DFT-r2SCAN gives HoPtSb in F-43m a mean electronic permittivity of 18.09. DFT-r2SCAN predicts that cubic BaO6SbSrY in F-43m has a mean electronic permittivity of 3.81.